DFT results

P-type conduction in Bi(CO3)F (space group #189) was studied in r2SCAN+SOC, where its S (300 K, doping 1e+18 cm⁻³) equals 773 μV K⁻¹, its S (300 K, doping 1e+19 cm⁻³) equals 574 μV K⁻¹, its S (300 K, doping 1e+20 cm⁻³) equals 376 μV K⁻¹ and its S (300 K, doping 1e+21 cm⁻³) equals 177 μV K⁻¹.

Within r²SCAN, LaRh2P2(201) (space group #129) is found to have an E_surf of 1.03 J/m^2.

IrAsTe (space group #198) was studied in r²SCAN, where its calculated Eg equals 1.08 eV.

CePuPBr2 (space group #156) was studied in r2SCAN+rVV10, where its ⟨V_Bader⟩(Ce) equals 21.4 Å3, its ⟨V_Bader⟩(Pu) equals 22.1 Å3, its ⟨V_Bader⟩(P) equals 28.7 Å3 and its ⟨V_Bader⟩(Br) equals 36.7 Å3.

Within PBEsol+DMFT, MnFeCo4Ga2 (space group #160) (ordered, space group R3m, 50% unlike pairs) is found to have a largest paramagnetic-state d-shell local moment at long times of 3.378 Bohr magnetons and a maximum equal-time d-shell moment of 3.573 Bohr magnetons.

Within r²SCAN, CaPdP2O7 (space group #74) is found to have an energy above the hull (EAH) of 0.0 meV per atom, a cohesive energy per atom of 5.33 eV per atom and a theoretical density of 3.85 g/cc.

A neutral Si vacancy (next to 1 Nb, 4 Si, 5 Ti and 2 Zr) in ZrNbTi6Si8 (space group P2/m) (32-atom cell, from the pure elements) was studied in HSE (remark: doubtful: it includes the strain energy of another functional's geometry), where its defect formation enthalpy ΔHf equals 2.01 eV.

Ga2S3 (gallium(III) sulfide) (space group #109) was studied in r2SCAN+rVV10, where its largest phonon frequency in the Brillouin zone equals 418 cm^-1, its highest longitudinal-optic mode frequency at the Brillouin zone centre equals 414 cm^-1, its arithmetic mean of the phonon frequencies equals 229 cm^-1, its first-moment Debye temperature equals 440 K, its largest phonon DOS gap equals 23 cm^-1 and its ZPE equals 42.7 meV per atom. Experimentally, Ga2S3 (γ, F-43m) has a zone-centre LO phonon of 10.8 THz (298 K, infrared reflectivity).

a CaO(100)/Y2Ge2O7(001) junction was studied in r2SCAN+rVV10, where its shortest interatomic distance across the interface equals 2.21 Å.

AgCu2MgO2(SeO4)2 (space group #1) was studied in r2SCAN+U, where its average net Bader charge per Ag atom equals 0.76 e, its average net Bader charge per Cu atom equals 1.31 e, its average net Bader charge per Mg atom equals 1.77 e, its average net Bader charge per Se atom equals 2.95 e and its average net Bader charge per O atom equals -1.10 e.

Within OFR2, SmRh2 (space group Fd-3m) (remark: 4f moments left out) is found to have a magnetic moment of 0.00 μ_B/atom. Experiment gives it a saturation moment per atom of 0.177 μB (cubic Laves).

Within PBEsol+D3(BJ), Ge substituting for Al in SrAl2Se4 (space group Cccm) (1 in 16) is found to have a total spin magnetic moment of the cell of 0.998 Bohr magnetons and a maximum local spin moment of 0.187 Bohr magnetons.

MgGa (space group #12) (uniaxial ε_[001] = +1.6%, ε⊥ = 0) was studied in r²SCAN, where its density of electronic states g(E) within roughly 0.2 eV on either side of the Fermi level equals 0.352 states/eV per atom, its ⟨vF⟩ equals 11.09 10⁵ m/s, its strain energy per atom equals 1.317 meV per atom and its uniaxial stress (tension positive) equals 1.500 GPa.

The oxygen–zirconium complex (O_{i}–Zr_{La}) in hexagonal lanthanum oxide was studied in r²SCAN, where its metastable (1+/0) CTL above the VBM equals 1.52 eV, its metastable (0/1-) CTL above the VBM equals 0.75 eV and its metastable (1-/2-) CTL above the VBM equals 4.32 eV.

CaAuGe (space group #62) was studied in r²SCAN, where its elastic stiffness C11 equals 101 GPa, its elastic stiffness C12 equals 35.0 GPa, its elastic stiffness C13 equals 44.1 GPa, its elastic stiffness C22 equals 163 GPa, its elastic stiffness C23 equals 64.9 GPa and its elastic stiffness C33 equals 144 GPa.

Sn2Ge5Se3Te4 (space group P1) was studied in PBE0, where its calculated largest energy gap near the Fermi level equals 0.653 eV and its calculated occupied-unoccupied gap equals 0.653 eV.

Within r2SCAN+SOC, C20H12FeN8Pt (space group #2) is found to have an undoped Seebeck coefficient α at 900 K (scattering rate ∝ DOS) of 878 μV K⁻¹.

Within r²SCAN, CaSn2O5 (space group #55) is found to have a calculated Eg of 2.97 eV.

Sc5As2Se2 (space group #64) was studied in r²SCAN, where its ΔHf equals -1.44 eV per atom.

Within PET-OMAD-S (machine-learned potential), GaAl2P3 (space group #44) is found to have an orientation-averaged phonon thermal conductivity at 300 K of 36.48 W/(m K) and a mean phonon thermal conductivity κph at 300 K, excluding phonon-isotope scattering of 37.21 W/(m K).

Within r²SCAN, La3Cu2Al7 (space group #166) is found to have a resistivity × MFP, worst axis of 26.2 ×10⁻¹⁶ Ω m².

Within r²SCAN, a dilute P impurity in α-zirconium monosilicide (remark: it replaces Si) is found to have a dissolution energy at saturation of 0.77 eV and a ΔV on adding the solute of -2.3 Å³ per solute atom.

Within r2SCAN+D3(BJ), Hf2ZrSnS8 (space group #2) (ordered variant in P-1) is found to have a ΔHf of -1.53 eV per atom.

Within PBEsol+DMFT, CrMn2Co (space group #225) is found to have a largest paramagnetic-state d-shell local moment at long times of 1.629 Bohr magnetons, a maximum equal-time d-shell moment of 2.538 Bohr magnetons and a mass enhancement m*/m of 3.003.

Zr2Pt9Ga (space group #123) was studied in r²SCAN, where its Zr 4d orbital occupancy per atom equals 2.9, its normalized first moment of the occupied Zr 4d projected density of states about EF equals -3.87 eV, its Pt 5d orbital occupancy per atom equals 9.0, its normalized first moment of the occupied Pt 5d projected density of states about EF equals -3.62 eV, its Ga 4s orbital occupancy per atom equals 1.3 and its normalized first moment of the occupied Ga 4s projected density of states about EF equals -6.95 eV.

KNaNbBr6 (space group #163) was studied in r2SCAN+rVV10, where its effective DOS Nv (T = 300 K) equals 8e+19 cm^-3, its splitting between the top valence band and the next same-spin band equals 0.00 eV and its ΔE to VB top of opposite spin equals 1.81 eV.

Ti5NbZn4 (space group #123) was studied in r²SCAN, where its D(EF) equals 0.52 per eV per atom.

Sc4CuGa3 (space group #25) was studied in r²SCAN, where its average net Bader charge per Sc atom equals 1.45 e, its average net Bader charge per Cu atom equals -1.49 e and its average net Bader charge per Ga atom equals -1.44 e.

AgKH2 (space group R3m) was studied in r²SCAN, where its direction-averaged hole mass mh (harmonic mean) equals 0.963 m_0.

Within HSE, Ge migration by the vacancy mechanism in GaN (space group P63mc) (wurtzite, on Ga's site, paired with a vacancy of Ga, charge -2) is found to have a migration energy for two-dimensional diffusion in the (0 0 1) plane of 2.71 eV and an energy of the highest saddle point for an impurity jump of 2.71 eV.

RbCdB3O6 (space group C2/c) was studied in r²SCAN, where its hole mass along an axis tilted 5° from [10−1] equals 1.6 m_0, its b-axis hole effective mass equals 8.9 m_0 and its hole mass along an axis tilted 26° from [101] equals 9.3 m_0.

Within r²SCAN, Gd3NbO7 (space group Pnma) (at 300 K) is found to have a frequency ω at which the normalized cumulative κL of 100 nm grains reaches 50% of 68 cm^-1 and a frequency ω at which the normalized cumulative κL of 100 nm grains reaches 90% of 320 cm^-1.